Computed values

1. Ge1 Lu1 N1 O2 (space group Imma), lattice fixed to that of LaGeNO2: r2SCAN calculated VBM–CBM gap 1.2 eV
2. Al2 B3 (space group R-3m): r2SCAN atomic volume 9 A^3/atom
3. C1 Pd1 V2 (space group R-3m), (10-11) facet, terminated by Pd over V: r2SCAN electron work function 4.4 eV
4. Al3 Ni1 (space group Pmmm): MS2 average DOS within approximately ±0.2 eV of the Fermi level 0.411 states/eV per atom
5. C4 Si3 Ti1 (space group P3m1), +0.8% uniaxial strain parallel to [0001]: PET-OMAD-S (machine-learned potential) atomic volume 11 A^3/atom
6. Ag2 Ba1 I6 Rb2 (space group C2/m): r²SCAN+rVV10 principal component of the electric field gradient at the rubidium site -0.92 ×10²¹ V/m², (V_xx − V_yy)/V_zz at the Rb site 0.15, Rb quadrupolar coupling constant C_Q (absolute value) 2.98 MHz, highest pure quadrupole resonance frequency of rubidium 1.49 MHz, principal component of the electric field gradient at the silver site 12.2 ×10²¹ V/m², (V_xx − V_yy)/V_zz at the Ag site 0.37
7. bixbyite In2O3 (space group Ia-3), N on O's site next to Zn on In's site: HSE06 pairing energy ((N_O–Zn_In) (q = +4) from N_O (q = +4) + Zn_In (q = 0), energy released on pairing) 2.73 eV, pairing energy ((N_O–Zn_In) (q = +3) from N_O (q = +4) + Zn_In (q = -1), energy released on pairing) 2.64 eV, pairing energy ((N_O–Zn_In) (q = +2) from N_O (q = +3) + Zn_In (q = -1), energy released on pairing) 2.49 eV, pairing energy ((N_O–Zn_In) (q = +1) from N_O (q = +2) + Zn_In (q = -1), energy released on pairing) 1.75 eV, pairing energy ((N_O–Zn_In) (q = -1) from N_O (q = 0) + Zn_In (q = -1), energy released on pairing) 0.29 eV
8. Li1 Rh2 Si2 (space group P4/mbm), free carriers (electrons): r²SCAN with spin–orbit coupling (remark: The undoped crystal's own electrons and holes change the coefficient by 10 μV/K or more up to 10²¹ per cm³ at 300 K, up to 10²¹ at 600 K and up to 10²¹ at 900 K, and the second set's often at heavier doping and lower temperature too. Those values, of which some even have their sign reversed, hang on the overlap, and on giving electrons and holes the same relaxation time. HSE06 gives these bands no gap) 900 K Seebeck coefficient when doped to 1e+18 carriers per cubic centimeter 6 μV K⁻¹, 900 K Seebeck coefficient when doped to 1e+19 carriers per cubic centimeter 5 μV K⁻¹, 900 K Seebeck coefficient when doped to 1e+20 carriers per cubic centimeter 5 μV K⁻¹, 900 K Seebeck coefficient when doped to 1e+21 carriers per cubic centimeter 3 μV K⁻¹
9. Na1 Te4 Ti1 V1 (space group P1): r²SCAN+rVV10 partial DOS of Ti 3d states at E_F per eV and Ti atom 0.48, partial DOS of V 3d states at E_F per eV and V atom 0.90, partial DOS of Te 5s states at E_F per eV and Te atom 0.004, partial DOS of Te 5p states at E_F per eV and Te atom 0.21
10. MnFe5Ni6 (space group P4/mmm): PBEsol average DOS within approximately ±0.4 eV of the Fermi level 0.945 states/eV per atom, spin polarisation in the vicinity of the Fermi level -4.46 %, maximum site-projected spin moment 2.562 μ_B
11. Ag1 Al3 Ni1 Pt1 Zr3 (space group P-6): MS2 (remark: doubtful: it includes the strain energy of another functional's geometry) ΔE_f -0.7 eV per atom
12. Sm2As4O9 (space group P-1): r2SCAN energy spacing of the two uppermost valence bands 0.09 eV
13. Ba1 La1 Mn1 Nb1 O6 (space group P1): r²SCAN+U C44 55.0 GPa, C55 61.6 GPa, C66 65.9 GPa, C14 -6.2 GPa, C15 1.7 GPa, C16 10.7 GPa
14. Pt2In3 (space group P-3m1): PBEsol resistivity of a square wire of width 8 nm at 300 K 24.0 μΩ·cm
15. La4 O12 Zr3 (space group P-1): r2SCAN C24 12.8 GPa, C25 -3.6 GPa, C26 -12.8 GPa, C34 12.0 GPa, C35 -2.7 GPa, C36 -0.3 GPa
16. CeSiO4 (space group I41/amd): HSE06 calculated VBM–CBM gap 3.3 eV
17. Ag2 S3 Si1 (space group Cmc2_1): r2SCAN density 4.415 g/cm³, average nearest-neighbor distance ⟨d_NN⟩ 2.242 angstrom, lattice parameter along the a axis 11.55 angstrom, b-axis length 7.050 angstrom, lattice constant c 6.282 angstrom, average bond length from Si to its 4 closest atoms 2.151 angstrom; vs observed: Ag2 S3 Si1 (monoclinic, P21/c): density = 4.3988 g/cm³ (calculated from X-ray cell)
18. Th3Fe14Be (space group P-62m): r2SCAN net spin moment 1.8 μB/atom
19. Ca3 Cu8 Zn1 (space group R3m): r2SCAN CIELAB lightness L* 83, CIELAB a* 0.00, CIELAB b* (+ yellow, − blue) 10, metric chroma C*_ab 10
20. ordered W0.5Mo4.5Ge3 (space group C2), vanadium on the Mo site (6-fold site), substitution level 1/18: PBEsol average DOS within approximately ±0.4 eV of the Fermi level 0.661 states/eV per atom
21. Ca3Ga2Ge4 (space group C2/m): r2SCAN plasma energy 1.47 eV, RMS Fermi velocity 4.76 ×10⁵ m/s, ρλ 121 ×10⁻¹⁶ Ω m², smallest intraband plasma frequency 0.62 eV, maximum plasma energy ħω_p 2.09 eV, ρ_0λ along the best axis 67.7 ×10⁻¹⁶ Ω m²
22. Al1 In4 Mg2 Sr1 (space group R-3m): r2SCAN avg. Bader vol. (Sr) 22.0 Å^3, avg. Bader vol. (Mg) 9.7 Å^3, avg. Bader vol. (In) 36.5 Å^3, avg. Bader vol. (Al) 19.4 Å^3
23. Cr1 La1 O4 Sr1 (space group I4mm), 300 K: r²SCAN+U lattice contribution to the thermal conductivity parallel to a 6.0 W/m-K, κ_L,b 6.0 W/m-K, LTC along the c-axis 5.9 W/m-K
24. Rh6Zn5Ga (space group Cmmm): r2SCAN partial DOS of Rh 4d states at E_F per eV and Rh atom 0.58, partial DOS of Zn 3d states at E_F per eV and Zn atom 0.020, partial DOS of Ga 4s states at E_F per eV and Ga atom 0.040, partial DOS of Ga 4p states at E_F per eV and Ga atom 0.19
25. As1 K3 Se3 (space group P2_13), 300 K: r²SCAN+rVV10 upper cut-off frequency enclosing 50% of the integrated spectral thermal conductivity κ(ω) 21 cm-1, upper cut-off frequency enclosing 90% of the integrated spectral thermal conductivity κ(ω) 80 cm-1
26. Ca5Pt2Ag2 (space group Cmce): r2SCAN avg. Bader vol. (Ca) 15.1 Å^3, avg. Bader vol. (Pt) 36.9 Å^3, avg. Bader vol. (Ag) 41.8 Å^3
27. glassy silicon-boron-carbon (5 at.% Si, 20 at.% B and 75 at.% C, density 2.945 g/cm³): r²SCAN+rVV10 (remark: a learned potential made the glass; this method failed its lab check; its conductivities tend to be low) Allen–Feldman thermal conductivity κ_AF at 300 K 1.82 W/m-K, thermal diffusivity D at T = 300 K 0.811 mm²/s
28. Ni1 Sc1 Zr1 (space group Pnma): r2SCAN Im ε_inter at ħω = 0.5 eV 51, Im ε_inter at ħω = 0.75 eV 29, Im ε_inter at ħω = 1 eV 26, Im ε_inter at ħω = 1.25 eV 28, Im ε_inter at ħω = 1.5 eV 25, Im ε_inter at ħω = 2 eV 17
29. Au1 Ga1 Ni4 (space group C2/m): r2SCAN T_MFA 169 K, Curie–Weiss temperature 163 K, bandwidth of the spin-wave dispersion 415 meV
30. TlPbTeI (space group R3m): HSE06 calculated lowest direct bandgap 1.50 eV, calculated E_gap with SO coupling 0.83 eV, calculated minimum direct band gap with spin-orbit coupling 0.84 eV
31. Ti2NiRh5 (space group Pbam): r2SCAN avg. Bader vol. (Ti) 8.8 Å^3, avg. Bader vol. (Ni) 11.8 Å^3, avg. Bader vol. (Rh) 15.8 Å^3
32. C2 O4 Sn1 (space group C2/c): mBJ calculated VBM–CBM gap 3.5 eV